[r2SCAN with HSE06 band edges] ZnAl2O4 spinel in Fd-3m, Mg on Al's site, in the growth that favours it most (remark: further charges may be stable): defect formation energy with EF halfway between the VBM and CBM = -0.13 eV
[r2SCAN meta-GGA] Ta2GaH in P6_3/mmc, spin polarization neglected: ρ = 13.44 g/cm^3, atomization energy per atom = 5.40 eV per atom, electronic DOS g(EF) = 0.34 per eV per atom
[r2SCAN+rVV10] C2H2O4 in Pbca: mean atoms-in-molecules (AIM) charge on C = 1.78 e, mean atoms-in-molecules (AIM) charge on H = 0.67 e, mean atoms-in-molecules (AIM) charge on O = -1.22 e
[r2SCAN+rVV10 with HSE06 band edges] SnS2 on MoS2: conduction band step from MoS2 to SnS2 = -0.758 eV